Calculated properties

compound, symmetry, case, theory, result
ordered LaGa₀.₈Al₀.₂, P4/mmm, -, DFT (r2SCAN), ⟨V_Bader⟩(La) 24.9 Å³; ⟨V_Bader⟩(Ga) 28.9 Å³; ⟨V_Bader⟩(Al) 29.9 Å³
Pbam Ti9Se2(010) on Pm-3m YMg(100), -, -, r²SCAN+rVV10, work of separation (WoS) 2.08 J m⁻²; shortest interatomic distance across the interface 2.74 Å; interfacial contact potential 1.01 eV
1T-tantalum diselenide, P3̄m1, uniaxially strained by +2% along [11̄00], sX-LDA, electronic density of states near the Fermi level (within about 0.2 eV) 0.454 states/eV per atom; average band velocity magnitude at EF 6.053 10⁵ m/s; strain energy Es 3.768 meV per atom; uniaxial tensile stress (negative in compression) 2.973 GPa
sodium neodymium selenide NaNd₅Se₈, I4̄, (112) face, r²SCAN+rVV10, γ_surf 0.8 J m⁻²
LiPtH₂F₈, P1̄, -, r²SCAN+rVV10, cell volume per atom 11 Å³ per atom
intermetallic ScHf₃Pt₂, Pmc2₁, -, DFT (r2SCAN), "bare plasma frequency ωpl 2.61 eV; RMS Fermi velocity 3.32 ×10⁵ m/s; ρλ 26.3 ×10⁻¹⁶ Ω m²; ħω_p,min 2.08 eV; highest plasma frequency ωp in any direction 3.32 eV; ρ × λ (best axis) 15.8 ×10⁻¹⁶ Ω m²"
CuBrCl, Cm, -, r²SCAN+U+rVV10, E_above_hull 5 meV per atom; mass per unit volume 4.30 g cm⁻³
thallium mercury chloride TlHg₅Cl₁₁, C2/m, -, r²SCAN+rVV10 shifted to the HSE06 gap, long-wavelength limit of the optical refractive index n∞ 1.97; ε∞ 3.88; n at 589 nm 2.02; optical anisotropy Δn in the long-wavelength limit 0.252; 589 nm birefringence 0.274; constringence 27